Calculated properties

r2SCAN+rVV10+SOC gives tin replacing copper (SnCu) (site 2 of 2) in famatinite Cu3SbS4 (space group I-42m) (1 in every 12 substituted) (remark: doubtful: it includes the strain energy of another functional's geometry) an energy of substitution of 1.3 eV.
PET-MAD-S 1.6 (machine-learned potential) predicts that indium replacing silicon (InSi) (next to 4 Si and 4 Zr) in ZrSi2 (space group C2/c) (1 in every 20 substituted) has an energy of substitution of 0.8 eV.
r2SCAN+D3(BJ) predicts that Ga substituting for Ge in Na2CdGeSe4 (space group I-4) (1 in 4) (remark: doubtful: it includes the strain energy of another functional's geometry) has an energy of substitution of 0.3 eV.
HSE gives indium replacing zinc (InZn) in Ca2Mg3Zn (space group R-3m) (1 in every 4 substituted) an energy of substitution of -0.7 eV.
r²SCAN predicts that lead replacing germanium (PbGe) (next to 2 Ge, 4 Mo and 5 Ti) in Ti4Mo2Ge5 (space group C2/c) (1 in every 20 substituted) has an energy of substitution of 2.1 eV.